DFT (PBE) run on tetragonal Cs5GdS4 [P-42c] finished: cell volume = 900.0 Å³, number of atoms in the cell = 20
PBE+D3(BJ) run on trigonal BiSbS2 [P3m1] finished: cell volume = 306.9 Å³, number of atoms in the cell = 12
PET-OMAD-S (machine-learned potential) run on monoclinic Cs8Ag3AuBi4 [C2/m] finished: cell volume (Z = 2) = 1340 Å³
Stillinger-Weber (force field) run on rhombohedral CdHg4SeTe4 [R3m] finished: cell volume (hexagonal axes) = 976.5 Å³, number of formula units Z = 3
PET-OMat-S (machine-learned potential) run on orthorhombic PtNiGe2 [Pmn21] finished: cell volume = 123.7 Å³, number of atoms in the cell = 8
SevenNet-0 (machine-learned potential) run on monoclinic Sr2ZrNbO6 [C2/m] finished: cell volume = 279.3 Å³, number of atoms in the cell = 20
DFT (PBEsol) run on cubic PbO [P213] finished: cell volume = 152.2 Å³, number of atoms in the cell = 8
hybrid DFT (HSE06) run on rhombohedral LaTiN2 [R-3m] finished: cell volume (hexagonal axes) = 153.0 Å³, number of atoms in the cell = 12
SevenNet-0 (machine-learned potential) run on orthorhombic ZrNbCrN3 [Imm2] finished: cell volume = 130.9 Å³, number of formula units Z = 2
r2SCAN+rVV10 run on antifluorite K2Se finished: cell volume = 443.9 Å³, number of formula units Z = 4
DFT (PBEsol) run on tetragonal Ba4CaBi2O2 [P4/mmm] finished: cell volume = 283.0 Å³, number of formula units Z = 1
DFT (r2SCAN) run on tetragonal HfSc3Pd2Au6 [I4mm] finished: cell volume (Z = 2) = 430.3 Å³
DFT (PBE) run on FeB-type TiSi [Pnma] finished: cell volume (8 atoms) = 119.3 Å³, volume per atom = 14.91 Å³
DFT (PBE) run on Rb2PtS2 [Immm] finished: cell volume (Z = 2) = 272.3 Å³, volume per atom = 27.23 Å³
r2SCAN+rVV10 run on orthorhombic Sb2O3 [Ama2] finished: cell volume = 363.0 Å³, number of formula units Z = 4
rev-vdW-DF2 run on rhombohedral Ba4Cd4P4Br3Cl [R3m] finished: cell volume (hexagonal axes, 48 atoms) = 1459 Å³
DFT (r2SCAN) run on Li2SrPb [Fm-3m] finished: cell volume (Z = 4) = 380.2 Å³, volume per atom = 23.76 Å³
r2SCAN+rVV10 run on Na2BiCuBr6 [R3] finished: cell volume (hexagonal axes, Z = 3) = 885.3 Å³, volume per atom = 29.51 Å³
hybrid DFT (HSE06) run on monoclinic BaZrPbO5 [C2/c] finished: cell volume (32 atoms) = 535.6 Å³
DFT (LDA) run on tetragonal Fe2CoB2 [P4/mbm] (remark: doubtful: it relaxed to a cell whose proportions differ from the given one's by over 8%) finished: cell volume = 78.42 Å³, number of atoms in the cell = 10
DFT (PBEsol) run on trigonal CdZnO2 [P3m1] finished: cell volume = 55.48 Å³, number of atoms in the cell = 4
DFT (PBEsol) run on tetragonal CsLi3S2 [P-4m2] finished: cell volume (6 atoms) = 139.1 Å³, volume per atom = 23.18 Å³
DFT (r2SCAN) run on orthorhombic TaNiGa [Cmcm] finished: cell volume (24 atoms) = 331.0 Å³
PET-OMAD-S (machine-learned potential) run on Ca2PdH4 [I4/mmm] finished: cell volume = 167.3 Å³, number of atoms in the cell = 14